r²SCAN+rVV10 run on C6H10O6 [#5] finished: elastic modulus c46 = 0.1 GPa
r2SCAN run on YCu4Al8 [#139] finished: average on-site force constant of Y = 129 N/m, average on-site force constant of Cu = 97 N/m, average on-site force constant of Al = 118 N/m
r²SCAN+rVV10 run on melt-quenched amorphous As37Sb22Te41 (remark: a learned potential made the glass) finished: high-frequency relative permittivity (ε∞) = 18.7, zero-frequency dielectric constant = 34.5
r2SCAN run on K4I2O9 [#194] finished: average ion-clamped dielectric constant = 2.59
QSGW run on PbAl2ZrO6 [#155] finished: theoretical Eg^dir = 5.084 eV
PBEsol run on RbLiZnO2 [C2/m] finished: direction-averaged optical dielectric constant = 3.638, polarization-averaged long-wavelength refractive index = 1.907
r2SCAN run on Ta4NiGa [#97] finished: EFG Vzz (Ta) = -8.44 ×10²¹ V/m², EFG asymmetry parameter η at the Ta site = 0.59, magnitude of CQ(Ta) = 647 MHz, highest-frequency Ta NQR line = 134 MHz, EFG Vzz (Ni) = 2.95 ×10²¹ V/m², EFG asymmetry parameter η at the Ni site = 0.00
HSE06 + SOC run on Ba2InSbO6 [Fm-3m], holes finished: peak thermoelectric power factor per relaxation time at 300 K = 30 ×10¹⁰ W/(m K² s), peak thermoelectric power factor per relaxation time at 600 K = 51 ×10¹⁰ W/(m K² s), peak thermoelectric power factor per relaxation time at 900 K = 61 ×10¹⁰ W/(m K² s)